Pb2FeTaO6 [P4/mmm], -2.4% biaxial strain in the (110) plane
functional: DFT-PBEsol
remark: not the ground state; doubtful
volume: 12.1 Å³/atom

SrSnP₂O₈ [C2/m, No. 12]
functional: DFT-HSE06
computed least direct gap: 5.96 eV
computed band gap with spin-orbit coupling: 5.76 eV
computed least direct gap with spin-orbit coupling: 5.96 eV
experiment: SrSnP2O8 (phase not stated): optical gap = 3.76 eV (UV absorption edge, UV-Vis absorption)

ZnYPO [R3̄m, No. 166], P-on-O antisite (P_O), in the growth that favours it most
functional: r2SCAN with HSE06 band edges
formation energy with Fermi level in mid gap: 2.12 eV

scandium niobate [Cmcm, No. 63], element: O
functional: DFT-r2SCAN
mean screening shift of O 1s: 1.32 eV

Zn(0001)/PbI₂ monolayer junction
functional: r2SCAN+rVV10 with HSE06 band edges
remark: this method failed a lab check: a barrier's change between two contacts, against spectra
hole barrier: 2.582 eV

Sn₂InPd₃ [P2₁/m, No. 11]
functional: DFT-r2SCAN
states at the Fermi level: 0.28 per eV per atom

Au₂CoLa₆N [P2₁/c, No. 14]
functional: DFT-r2SCAN
electrons per atom (filled shells, Au 5d): 9.5
band centre from the Fermi level (filled shells, Au 5d): -4.95 eV
electrons per atom (filled shells, N 2p): 3.9
band centre from the Fermi level (filled shells, N 2p): -3.07 eV

ZnIrTi₆ (111) [Pm3̄, No. 200]
functional: DFT-r2SCAN
surface energy: 2.01 J/m2

IrRh₂V [Cmcm, No. 63]
functional: DFT-r2SCAN
reflectance (450 nm): 72 %
reflectance (550 nm): 72 %
reflectance (633 nm): 69 %
reflectance (650 nm): 69 %

CuNd₃GeS₇ [P6₃, No. 173]
functional: DFT-r2SCAN
volume: 21.9 Å³/atom

AlIr₄Mg₃Y₁₆ [R3m, No. 160]
functional: DFT-r2SCAN
magnetisation: 0.035 T
spin polarisation at Fermi level: 4 %

zinc-blende ZnTe(110) grown on SiC(110) [F4̄3m]
functional: r2SCAN+rVV10
work of separation: 1.29 J/m²
shortest distance across: 2.04 Å
interface dipole: -0.367 eV

Gd8AgGa7O24 [P21/c], (101) surface
functional: DFT-r2SCAN
surface energy: 1.26 J/m2

Rh₆WV [P6̄m2, No. 187]
functional: DFT-r2SCAN
shear modulus: 147 GPa
Young's modulus: 379 GPa
Poisson ratio: 0.29
density: 12.9 g/cm³
hydrostatic bulk modulus: 296 GPa
universal anisotropy index: 0.13

Sr2Ti2Bi2OF2 [I4/mmm], (100) surface, 4.1 Å film
functional: DFT-r2SCAN
surface electron affinity: 3.18 eV

AuLi₄NaO₄ [C2/m, No. 12]
functional: DFT-r2SCAN
energy above hull: 3 meV/atom
cohesive energy: 3.80 eV/atom
density: 4.78 g/cm³
formation energy with spin-orbit coupling: -1.596 eV/atom

Cr₂V₃B₆ [Cmmm, No. 65]
functional: isotropic Eliashberg theory in r2SCAN
superconducting temperature by isotropic Eliashberg theory in r2SCAN: 0.6 K

zirconium germanate [C2/c, No. 15], Hf-for-Zr substitution (Hf_Zr), 1 in 4
functional: DFT-HSE06
computed widest gap near the Fermi level: 5.836 eV
computed gap between filled and empty levels: 5.836 eV

AlIn3P2AsSb [P1]
functional: PBEsol+D3
electron effective mass: 0.05 m_e

SnV₂P₄O₁₄ [P1, No. 1]
functional: r2SCAN+U
energy above hull: 0.0 meV/atom
density: 3.60 g/cm³
formation energy with spin-orbit coupling: -2.433 eV/atom

copper gallium oxide [Pna2₁, No. 33], Pb-for-Ga substitution (Pb_Ga), 1 in 8
functional: r2SCAN+rVV10
net spin moment of the cell: 1 μB
largest spin moment on one atom: 0.336 μB

BiSn₆Au₃Sb₂ [C2/m, No. 12]
functional: DFT-PBEsol
remark: without LO-TO splitting
highest zone-center phonon: 131 cm-1

PuSrRbCl₆ [P3̄1c, No. 163]
functional: r2SCAN+rVV10 shifted to the HSE06 gap
refractive index at long wavelengths: 1.58
electronic permittivity: 2.49
refractive index at 589 nm: 1.59
birefringence at long wavelengths: 0.026
birefringence at 589 nm: 0.027
Abbe number: 55

Pm-3m BaMoO3(100) on Pmmn CuTe(001)
functional: r2SCAN+rVV10
work of separation: 1.03 J/m²
shortest distance across: 3.18 Å
contact potential: -3.05 eV

La₅As₄Te [Immm, No. 71]
functional: r2SCAN+rVV10
states at the Fermi level: 0.23 per eV per atom

C₄H₆F₄Li₂N₂O₁₁S₄ [P1̄, No. 2], O 1s core-level photoemission
functional: DFT-HSE06
binding energy from the valence band top: 528.93 eV

Au₂CeNaP₂ [P3̄m1, No. 164]
functional: DFT-r2SCAN
interband ε2 (3 eV): 13
interband ε2 (5 eV): 7.2

GaRbBr₃ [P2₁/c, No. 14]
functional: r2SCAN + spin-orbit coupling
valence spin splitting: 0.00 meV
valence spin splitting coefficient α: 0.00 eV Å
conduction spin splitting: 0.00 meV
conduction spin splitting coefficient α: 0.00 eV Å

Ir₃CoSr₄O₁₂ [P1̄, No. 2]
functional: r2SCAN+U
electrons per atom (filled shells, Co 3d): 7.1
band centre from the Fermi level (filled shells, Co 3d): -3.60 eV
electrons per atom (filled shells, Ir 5d): 6.5
band centre from the Fermi level (filled shells, Ir 5d): -4.26 eV
electrons per atom (filled shells, O 2p): 5.1
band centre from the Fermi level (filled shells, O 2p): -3.86 eV

ZrGeSb [P4/nmm, No. 129]
functional: PBEsol + spin-orbit coupling
superconducting temperature at other mu star (0.10): 0.14 K
superconducting temperature at other mu star (0.16): 0.00 K

manganese silicon nitride (100) [Pna2₁, No. 33], top layer N, then MnSi
functional: DFT-r2SCAN
surface energy: 1.96 J/m2

Ir₃Ni [Imm2, No. 44]
functional: DFT-r2SCAN
mean interband ε2 from 800 to 2500 nm: 73